Fe₃CoPt₄Ni₄ (space group Pmm2, No. 25) / PBEsol / maximum first-shell bond length around platinum: 2.643 Å